First-principles data

| formula | space group | theory | remark | total spin moment per formula unit [μB] |
|---|---|---|---|---|
| FeNi6V | Cmmm, #65 | DFT (PBEsol) | another spin order may be lower | 4.74 |
| BS3Tb | Pna2_1, #33 | r2SCAN meta-GGA | 4f moments left out | 0.00 |
| C32H20Cl4Cu2N2O8 | C2/m, #12 | r2SCAN+rVV10 | - | 0.00 |
| Mg3Si2Th4 | Amm2, #38 | r2SCAN meta-GGA | - | 0.00 |